First-principles data

formula	symmetry	functional	hyperbolic bandwidth [eV]	mean ε2 over 800–2500 nm (interband only, no Drude term)
Ti₃AuC	#11	DFT (r2SCAN)	0.00	40
Rh3Ir	P4/mmm	DFT (r2SCAN)	0.00	63
Cu6AuZn12	R-3	DFT (r2SCAN)	0.00	15